Calculated properties

Within r²SCAN and HSE06, RbNa7Co2O6 (C2/m, #12) is found to have a strongest IR peak position of 584 cm⁻¹, a maximum IR mode intensity of 1253 km/mol, a sum of infrared (IR) band intensities of 5772 km/mol and a highest longitudinal-optic (LO) polar mode frequency of 697 cm⁻¹. Within r²SCAN and HSE06, RuP3O9 (P2_1/c, #14) is found to have a strongest IR peak position of 965 cm⁻¹, a maximum IR mode intensity of 1992 km/mol, a sum of infrared (IR) band intensities of 12212 km/mol and a highest longitudinal-optic (LO) polar mode frequency of 1317 cm⁻¹. Within r²SCAN+U and HSE06, YTiSi2O7 (C2, #5) is found to have a strongest IR peak position of 875 cm⁻¹, a maximum IR mode intensity of 1671 km/mol, a sum of infrared (IR) band intensities of 10215 km/mol and a highest longitudinal-optic (LO) polar mode frequency of 1107 cm⁻¹. Within r²SCAN and HSE06, Cr3RhS6 (R-3, #148) is found to have a strongest IR peak position of 366 cm⁻¹, a maximum IR mode intensity of 831 km/mol, a sum of infrared (IR) band intensities of 2769 km/mol and a highest longitudinal-optic (LO) polar mode frequency of 385 cm⁻¹. scheelite-type UGeO4 was studied in r²SCAN+U and HSE06, where its strongest IR peak position equals 667 cm⁻¹, its maximum IR mode intensity equals 1816 km/mol, its sum of infrared (IR) band intensities equals 5789 km/mol and its highest longitudinal-optic (LO) polar mode frequency equals 806 cm⁻¹. Within r²SCAN+rVV10 and r²SCAN, PdSe2O5 (C2/c, #15) is found to have a strongest IR peak position of 707 cm⁻¹, a maximum IR mode intensity of 1671 km/mol, a sum of infrared (IR) band intensities of 3747 km/mol and a highest longitudinal-optic (LO) polar mode frequency of 841 cm⁻¹. CuMo2SbO8 (C2/c, #15) was studied in r2SCAN, where its strongest IR peak position equals 514 cm⁻¹, its maximum IR mode intensity equals 3551 km/mol, its sum of infrared (IR) band intensities equals 16268 km/mol and its highest longitudinal-optic (LO) polar mode frequency equals 880 cm⁻¹. BaZn3V2O8(OH)2 (R-3m) was studied in r2SCAN, where its strongest IR peak position equals 3031 cm⁻¹, its maximum IR mode intensity equals 8917 km/mol, its sum of infrared (IR) band intensities equals 20291 km/mol and its highest longitudinal-optic (LO) polar mode frequency equals 3123 cm⁻¹. Within r2SCAN, AgSnO(AsO4) (C2/c, #15) is found to have a strongest IR peak position of 763 cm⁻¹, a maximum IR mode intensity of 988 km/mol, a sum of infrared (IR) band intensities of 4840 km/mol and a highest longitudinal-optic (LO) polar mode frequency of 878 cm⁻¹. Within r²SCAN+U and HSE06, Ag2MnF6 (C2/m, #12) is found to have a strongest IR peak position of 583 cm⁻¹, a maximum IR mode intensity of 733 km/mol, a sum of infrared (IR) band intensities of 2391 km/mol and a highest longitudinal-optic (LO) polar mode frequency of 663 cm⁻¹. Within r²SCAN+U and HSE06, MgNiFe4O8 (R3m, #160) is found to have a strongest IR peak position of 334 cm⁻¹, a maximum IR mode intensity of 3175 km/mol, a sum of infrared (IR) band intensities of 10802 km/mol and a highest longitudinal-optic (LO) polar mode frequency of 691 cm⁻¹. Within r²SCAN+rVV10 and r²SCAN, SbBO3 (Cc, #9) is found to have a strongest IR peak position of 1250 cm⁻¹, a maximum IR mode intensity of 2062 km/mol, a sum of infrared (IR) band intensities of 5501 km/mol and a highest longitudinal-optic (LO) polar mode frequency of 1414 cm⁻¹. Within r²SCAN and PBEsol+U, Ru2O5 (C2/m, #12) is found to have a strongest IR peak position of 495 cm⁻¹, a maximum IR mode intensity of 3479 km/mol, a sum of infrared (IR) band intensities of 10485 km/mol and a highest longitudinal-optic (LO) polar mode frequency of 840 cm⁻¹. Within r²SCAN and HSE06, AuRhF6 (R-3, #148) is found to have a strongest IR peak position of 525 cm⁻¹, a maximum IR mode intensity of 797 km/mol, a sum of infrared (IR) band intensities of 1655 km/mol and a highest longitudinal-optic (LO) polar mode frequency of 554 cm⁻¹. SrBi2O(BO3)2 (P63/m) was studied in r²SCAN+rVV10 and r²SCAN, where its strongest IR peak position equals 1294 cm⁻¹, its maximum IR mode intensity equals 3532 km/mol, its sum of infrared (IR) band intensities equals 11189 km/mol and its highest longitudinal-optic (LO) polar mode frequency equals 1376 cm⁻¹. Within r2SCAN, Ca3SnH2 (Cmcm, #63) is found to have a strongest IR peak position of 964 cm⁻¹, a maximum IR mode intensity of 4840 km/mol, a sum of infrared (IR) band intensities of 12208 km/mol and a highest longitudinal-optic (LO) polar mode frequency of 1129 cm⁻¹. Within r2SCAN, Ca2ZnMoO6 (P2_1/c, #14) is found to have a strongest IR peak position of 359 cm⁻¹, a maximum IR mode intensity of 1324 km/mol, a sum of infrared (IR) band intensities of 12196 km/mol and a highest longitudinal-optic (LO) polar mode frequency of 753 cm⁻¹. AgCuGaF6 (C2/c, #15) was studied in r²SCAN and HSE06, where its strongest IR peak position equals 412 cm⁻¹, its maximum IR mode intensity equals 364 km/mol, its sum of infrared (IR) band intensities equals 1805 km/mol and its highest longitudinal-optic (LO) polar mode frequency equals 576 cm⁻¹. Experimentally, Si (Fd-3m) has a zone-centre LO phonon of 525.6 cm⁻¹. Within r2SCAN, Si (I-43m) is found to have a strongest IR peak position of 356 cm⁻¹, a maximum IR mode intensity of 5.92 km/mol, a sum of infrared (IR) band intensities of 14.8 km/mol and a highest longitudinal-optic (LO) polar mode frequency of 517 cm⁻¹. Within r2SCAN, Ba2HfTiN4 (P4mm) is found to have a strongest IR peak position of 355 cm⁻¹, a maximum IR mode intensity of 8270 km/mol, a sum of infrared (IR) band intensities of 13155 km/mol and a highest longitudinal-optic (LO) polar mode frequency of 825 cm⁻¹. LaWBO6 (P2_1, #4) was studied in r2SCAN, where its strongest IR peak position equals 1396 cm⁻¹, its maximum IR mode intensity equals 1428 km/mol, its sum of infrared (IR) band intensities equals 8566 km/mol and its highest longitudinal-optic (LO) polar mode frequency equals 1466 cm⁻¹. Within r²SCAN+rVV10 and r²SCAN, Ba4In2Te2S5 (P4/mbm, #127) is found to have a strongest IR peak position of 128 cm⁻¹, a maximum IR mode intensity of 756 km/mol, a sum of infrared (IR) band intensities of 4300 km/mol and a highest longitudinal-optic (LO) polar mode frequency of 359 cm⁻¹. Within r²SCAN+U and HSE06, Ti2VO4 (Fdd2, #43) is found to have a strongest IR peak position of 528 cm⁻¹, a maximum IR mode intensity of 1148 km/mol, a sum of infrared (IR) band intensities of 6442 km/mol and a highest longitudinal-optic (LO) polar mode frequency of 727 cm⁻¹. Within r²SCAN+U and HSE06, CaFeSi2O6 (C2/c) is found to have a strongest IR peak position of 862 cm⁻¹, a maximum IR mode intensity of 1068 km/mol, a sum of infrared (IR) band intensities of 7131 km/mol and a highest longitudinal-optic (LO) polar mode frequency of 1133 cm⁻¹.